Simulation summary

compound  space group  theory  result
PtAuAl4  P4/mmm, tetragonal  r²SCAN  formation energy relative to the convex hull 0.0 meV per atom; cohesive energy of the solid 4.65 eV per atom; electronic DOS g(E_F) 0.34 per eV per atom; bare electronic specific heat coefficient γ 4.80 mJ/(mol K²); calculated density 7.84 g/cm³; formation enthalpy with spin-orbit coupling -0.759 eV per atom
Ba2Ga2Sn  C2/m, monoclinic  r²SCAN  formation energy relative to the convex hull 103 meV per atom; cohesive energy of the solid 3.19 eV per atom; electronic DOS g(E_F) 0.41 per eV per atom; bare electronic specific heat coefficient γ 4.85 mJ/(mol K²); calculated density 5.27 g/cm³; formation enthalpy with spin-orbit coupling -0.589 eV per atom
V2CuAu  P4mm  r²SCAN  formation energy relative to the convex hull 77 meV per atom; cohesive energy of the solid 4.19 eV per atom; electronic DOS g(E_F) 0.15 per eV per atom; bare electronic specific heat coefficient γ 1.40 mJ/(mol K²); calculated density 10.48 g/cm³; formation enthalpy with spin-orbit coupling -0.038 eV per atom
LaCoAl  Pbcm, orthorhombic  r²SCAN  formation energy relative to the convex hull 107 meV per atom; cohesive energy of the solid 4.34 eV per atom; electronic DOS g(E_F) 0.59 per eV per atom; bare electronic specific heat coefficient γ 4.20 mJ/(mol K²); calculated density 6.23 g/cm³
Y3Ru2  P63/m, hexagonal  r²SCAN  formation energy relative to the convex hull 79 meV per atom; cohesive energy of the solid 5.24 eV per atom; electronic DOS g(E_F) 0.60 per eV per atom; bare electronic specific heat coefficient γ 7.10 mJ/(mol K²); calculated density 6.56 g/cm³
WCr2Al  Imm2  r²SCAN  formation energy relative to the convex hull 110 meV per atom; cohesive energy of the solid 4.65 eV per atom; electronic DOS g(E_F) 0.03 per eV per atom; bare electronic specific heat coefficient γ 0.32 mJ/(mol K²); calculated density 9.48 g/cm³; formation enthalpy with spin-orbit coupling -0.006 eV per atom
Ca2ZnSn3  P63/mmc, hexagonal  r²SCAN  formation energy relative to the convex hull 32 meV per atom; cohesive energy of the solid 3.11 eV per atom; electronic DOS g(E_F) 0.10 per eV per atom; bare electronic specific heat coefficient γ 1.44 mJ/(mol K²); calculated density 5.03 g/cm³; formation enthalpy with spin-orbit coupling -0.539 eV per atom
Y2Rh2Au  P4/mbm, tetragonal  r²SCAN  formation energy relative to the convex hull 30 meV per atom; cohesive energy of the solid 5.34 eV per atom; electronic DOS g(E_F) 0.55 per eV per atom; bare electronic specific heat coefficient γ 6.50 mJ/(mol K²); calculated density 9.61 g/cm³; formation enthalpy with spin-orbit coupling -0.833 eV per atom
Bi4I  C2/m, monoclinic  r2SCAN+rVV10  formation energy relative to the convex hull 16 meV per atom; cohesive energy of the solid 2.45 eV per atom; electronic DOS g(E_F) 0.28 per eV per atom; bare electronic specific heat coefficient γ 3.30 mJ/(mol K²); calculated density 8.59 g/cm³; formation enthalpy with spin-orbit coupling -0.120 eV per atom
PdRu2O6  P321, trigonal  r²SCAN  formation energy relative to the convex hull 38 meV per atom; cohesive energy of the solid 4.67 eV per atom; electronic DOS g(E_F) 0.33 per eV per atom; bare electronic specific heat coefficient γ 7.11 mJ/(mol K²); calculated density 7.19 g/cm³
Au4GeBi  F-43m, cubic  r²SCAN  formation energy relative to the convex hull 171 meV per atom; cohesive energy of the solid 3.14 eV per atom; electronic DOS g(E_F) 0.39 per eV per atom; bare electronic specific heat coefficient γ 5.52 mJ/(mol K²); calculated density 14.38 g/cm³; formation enthalpy with spin-orbit coupling 0.189 eV per atom
Cu2IrO6  Pnnm, orthorhombic  r²SCAN  formation energy relative to the convex hull 118 meV per atom; cohesive energy of the solid 4.12 eV per atom; electronic DOS g(E_F) 0.51 per eV per atom; bare electronic specific heat coefficient γ 10.89 mJ/(mol K²); calculated density 7.35 g/cm³; formation enthalpy with spin-orbit coupling -0.575 eV per atom
ZrPd15Bi4  P4/mmm, tetragonal  r²SCAN  formation energy relative to the convex hull 28 meV per atom; cohesive energy of the solid 4.15 eV per atom; electronic DOS g(E_F) 0.77 per eV per atom; bare electronic specific heat coefficient γ 36.2 mJ/(mol K²); calculated density 12.31 g/cm³; formation enthalpy with spin-orbit coupling -0.298 eV per atom
Rh2Pd3Pt3  Immm  r²SCAN  formation energy relative to the convex hull 19 meV per atom; cohesive energy of the solid 5.04 eV per atom; electronic DOS g(E_F) 1.05 per eV per atom; bare electronic specific heat coefficient γ 19.84 mJ/(mol K²); calculated density 15.52 g/cm³; formation enthalpy with spin-orbit coupling -0.015 eV per atom
KYCuS3  P21/m, monoclinic  r2SCAN+rVV10  formation energy relative to the convex hull 89 meV per atom; cohesive energy of the solid 4.58 eV per atom; electronic DOS g(E_F) 0.54 per eV per atom; bare electronic specific heat coefficient γ 7.62 mJ/(mol K²); calculated density 3.27 g/cm³
SrRh2B2N  I4/mmm, tetragonal  r²SCAN  formation energy relative to the convex hull 0.0 meV per atom; cohesive energy of the solid 5.84 eV per atom; electronic DOS g(E_F) 0.24 per eV per atom; bare electronic specific heat coefficient γ 3.36 mJ/(mol K²); calculated density 7.26 g/cm³